First-principles data

- ZrAu2Ga (Fm-3m): MS-PBEl volume of the conventional unit cell (16 atoms) 287.7 Å³